Calculated properties

Task: estimate the a search for hops corrected in HSE06 (with a learned potential, which alone relaxed some or all structures) result for Ta₄Mg₉Li₁₀O₂₄ (P1) (ion: Cu, by: interstitial, directions: 1).
Answer: lowest barrier to long-range interstitial Cu migration with the HSE06 hybrid functional 3.96 eV